Computed values

tetragonal Pd2CeSi2 in I4/mmm | r²SCAN | K0 127 GPa
H-terminated diamond(001)/ScIr2 interface | r2SCAN with HSE06 band edges (remark: this method failed its lab check) | Ec − EF at the interface 4.19 eV | EF − Ev at the interface 1.11 eV
orthorhombic CuCo2Hf2 in Immm | r²SCAN | number of electrons in occupied 5d states per Hf atom 3.1 | EF-referenced center of mass of the occupied Hf 5d partial DOS -2.51 eV | number of electrons in occupied 3d states per Co atom 7.9 | EF-referenced center of mass of the occupied Co 3d partial DOS -2.12 eV | number of electrons in occupied 3d states per Cu atom 9.7 | EF-referenced center of mass of the occupied Cu 3d partial DOS -3.29 eV
Ti2Ga in Cmcm, (001) surface, 4.5 Å film | mBEEF | workfunction 4.45 eV
monoclinic CaSr2Ba3O6 in C2/m | r²SCAN | upper limit of the phonon spectrum 455 cm-1 | zone-center wavenumber νLO of the highest longitudinal mode 455 cm-1 | mean phonon frequency 196 cm-1 | Debye temperature from the mean phonon frequency 376 K | max. phononic bandgap width 0 cm-1 | zero-point vibrational energy (ZPVE) 36.5 meV/atom
tetragonal VNbO5(001) surface in P4/n | HSE06, as a correction to r2SCAN | surface ionization energy (HSE06) 9.76 eV | surface electron affinity χ calculated with HSE06 6.54 eV
monoclinic IrY3O7 in P21/m | r²SCAN | linear pressure coefficient of Eg -10.1 meV/GPa | calculated slope of Eg versus the natural logarithm of volume 1.54 eV | calculated direct-gap volume deformation potential aV 1.63 eV | d(log moment)/d(log volume) 0.20 | modulus of hydrostatic compression 151 GPa
rhombohedral Bi2GeTe4(0001) covered by trigonal BaMg2Bi2(0001) | r2SCAN+rVV10 | work of separation W_sep 0.40 J/m² | shortest interatomic distance across the interface 3.01 Å